Ti₂Nb₆Pt (space group No. 12) | r2SCAN | states at the Fermi level per eV per atom of its element (Ti 3d) 1.44 | states at the Fermi level per eV per atom of its element (Nb 4d) 0.90 | states at the Fermi level per eV per atom of its element (Pt 5d) 0.23
YTiSi₃ (space group No. 194) | r2SCAN | elastic constant (C11) 212 GPa | elastic constant (C12) 91.4 GPa | elastic constant (C13) 53.3 GPa | elastic constant (C33) 189 GPa | elastic constant (C44) 66.0 GPa
C₃H₈N₄O₂S (space group No. 14) | r2SCAN+rVV10 | hole mass (along c) 1.4 m_e | hole mass (along b) 9.6 m_e
(010)-oriented Mn₂Rh₃Si surface (space group No. 65), 18.9 Å film | r2SCAN (remark: doubtful: it includes the strain energy of another functional's geometry) | surface energy 1.9 J/m2
Hf₅Si₃N (space group No. 193) | r2SCAN | shear modulus 121 GPa | Young's modulus 295 GPa
KGeON (space group Pca21), electrons | HSE06 + spin-orbit coupling | Seebeck coefficient at 900 K (doping 1e+18 per cm³) -509 μV/K | Seebeck coefficient at 900 K (doping 1e+19 per cm³) -313 μV/K | Seebeck coefficient at 900 K (doping 1e+20 per cm³) -137 μV/K
NaAgF₂ (space group No. 11), +1% uniaxial strain along [100] | r2SCAN+D3(BJ) | static dielectric constant 8
Ba₅Gd₈Zn₄O₂₁ (space group No. 87) | r2SCAN | largest spin moment within a sphere 6.86 μB | best other order less best altermagnet -0.1 meV per magnetic atom
ScTi₅Ru₆ (space group No. 71) | r2SCAN | resistivity times mean free path along worst axis 18.5 ×10⁻¹⁶ Ω m²
RaScAtO₆ (space group No. 149) | r2SCAN | energy above hull 57 meV/atom | density 6.15 g/cm³ | formation energy with spin-orbit coupling -1.821 eV/atom
Mg3Ni4In (space group P4/mmm) | r2SCAN | mean Bader charge (Mg) 1.57 e | mean Bader charge (Ni) -1.18 e | mean Bader charge (In) -0.01 e
ZrPdNiSi₂ (space group No. 119) | HISS | lowest optical phonon at the zone centre (negative if imaginary) 108.2 cm⁻¹